Calculated properties

Ag₃GeSe₂S₂ [C2] by r2SCAN -> averaged Ag self-IFC 54 N/m, averaged Ge self-IFC 191 N/m, averaged Se self-IFC 111 N/m, averaged S self-IFC 123 N/m